At the GGA-PBEsol level, La4Ni3O8 (I4/mmm) (remark: doubtful) shows a lowest optical phonon at the zone centre (negative if imaginary) of 50.68 cm⁻¹.

According to r²SCAN, francium calcium chloride (Fr2CaCl4) (No. 139) has a lowest optical phonon at the zone centre (negative if imaginary) of 31.52 cm⁻¹.